Computed values

monoclinic Mg₂HfZrN₄ [P2/m, #10], hole carriers by r2SCAN + spin-orbit coupling -> highest power factor over relaxation time (300 K) 18 ×10¹⁰ W/(m K² s), highest power factor over relaxation time (600 K) 48 ×10¹⁰ W/(m K² s), highest power factor over relaxation time (900 K) 80 ×10¹⁰ W/(m K² s)